Calculated properties

Sc5SbSe5 in C2/m; HSE06; calculated E_gap with SO coupling 0.00 eV
PdCu5Zn2 in Pbam; r2SCAN; N(EF) 0.31 per eV per atom
NbV2Rh in P42/mmc; r2SCAN; enthalpy of formation -0.27 eV per atom
BaGeS3 in P21/c; r2SCAN+rVV10; C11 47.5 GPa; C12 22.1 GPa; C13 21.7 GPa; C22 41.7 GPa; C23 28.6 GPa; C33 57.2 GPa
Mg4IrCu(110) slab in P4/mmm, 9.1-Å-thick slab; PBEsol; DOS near EF (about ±0.2 eV) 0.508 states/eV per atom
ordered Cd0.5Hg0.5Se in I-42d; vdW-DF3-opt2; enthalpy of formation -0.34 eV per atom
chalcopyrite magnesium germanium phosphide, uniaxial [001] strain of +2.4%, laterally clamped; r2SCAN; average nearest-neighbor distance 2.402 Å; minimum distance from Mg to its nearest neighbors 2.557 Å; largest Mg–ligand distance in the first coordination shell 2.557 Å
Ba3SrCa2W2O12 in P1, hole-type charge carriers; HSE06 + SOC; largest ratio of power factor to scattering time at room temperature 17 ×10¹⁰ W/(m K² s); largest ratio of power factor to scattering time at 600 K 20 ×10¹⁰ W/(m K² s); largest ratio of power factor to scattering time at 900 K 21 ×10¹⁰ W/(m K² s)
Zr3TiSe in Pm-3m; AM05; DOS near EF (about ±0.2 eV) 1.056 states/eV per atom
YZrGa4 in Immm; r2SCAN; R at λ = 450 nm 47 %; R at λ = 550 nm 47 %; R at λ = 633 nm 50 %; R at λ = 650 nm 51 %
ordered In0.75Ga0.25P in R-3m, under an applied pressure of 3 GPa; r2SCAN; V/N 19.1 A^3/atom
La3Se5 in P63/mcm; r2SCAN+rVV10; CIELAB lightness 58; a* -1; b* coordinate in CIELAB colour space -8; C* 9